Calculated properties

Compound, Space group, Theory, Volume of the conventional unit cell [Å³], Number of formula units Z
AuPO4, C2/c, DFT (r2SCAN), 340.0, 4